| Compound | Space group | Theory | Remark | Formation energy [eV atom⁻¹] |
|---|---|---|---|---|
| AlZn3GaSe6 | R3m | TPSS | doubtful: it includes the strain energy of another functional's geometry | -0.6 |